DFT results

r²SCAN run on Ca5Nb4O15 in P-3m1 finished: conventional cell volume (Z = 1) = 304.3 Å³
MACE-MPA-0 (machine-learned potential) run on HfNbV2O8 in C2/m finished: unit cell volume (24 atoms) = 279.8 Å³
LDA run on NdPt2Sn in P63/mmc finished: unit cell volume = 161.9 Å³, number of atoms in the cell = 8
r²SCAN run on monoclinic BeH2B2O5 in C2, #5 finished: conventional cell volume = 129.8 Å³, number of formula units Z = 2
r2SCAN+rVV10 run on trigonal Cu2Ni3S4 in P321, #150 finished: unit-cell volume (Z = 8) = 1014 Å³
SevenNet-0 (machine-learned potential) run on hexagonal Ti4CdC2As in P-6m2, #187 finished: volume of the unit cell (8 atoms) = 115.8 Å³, volume per atom = 14.47 Å³
PET-OMat-S (machine-learned potential) run on trigonal CoFe in P-3m1, #164 (remark: not the ground state) finished: unit cell volume (4 atoms) = 42.46 Å³
MACE-MPA-0 (machine-learned potential) run on trigonal PdPtSb2 in P-3m1, #164 finished: unit cell volume (4 atoms) = 85.31 Å³
r2SCAN+rVV10 run on rhombohedral Pt3Hg2Bi2 in R-3m, #166 finished: unit cell volume (hexagonal axes, Z = 3) = 463.7 Å³
r²SCAN run on orthorhombic Pt2SiS2 in Pbcn, #60 finished: cell volume (Z = 4) = 341.8 Å³
r2SCAN+D3 run on monoclinic arsenic telluride finished: conventional cell volume = 583.6 Å³, number of atoms in the cell = 20, volume per atom = 29.18 Å³
r2SCAN+U run on monoclinic BaMn6O12 in C2/m, #12 finished: unit cell volume = 846.6 Å³, number of atoms in the cell = 76